Calculated properties

Within HSE06, Be4AlPSe4 in Cmc21 is found to have a calculated smallest direct band-gap energy Eg,dir of 3.84 eV, a calculated energy gap including spin-orbit interaction of 3.54 eV, a mass per unit volume of 3.83 g cm⁻³ and an energy relative to competing phases of 33 meV atom⁻¹.

potassium lanthanum neodymium oxide (K3LaNd2O6) in C2/m was studied in HSE06 (remark: 4f levels left out), where its calculated smallest direct band-gap energy Eg,dir equals 5.15 eV.

Within r2SCAN, Y6Ru5Cu intermetallic in Cmmm is found to have a mean net atomic charge of Y from Bader analysis of 1.50 e, a mean net atomic charge of Ru from Bader analysis of -1.60 e and a mean net atomic charge of Cu from Bader analysis of -1.01 e.

Within r2SCAN, CaPtSn2 in Cmcm is found to have a dNN(Pt–Sn) of 2.77 angstrom and a dNN(Ca–Pt) of 3.06 angstrom.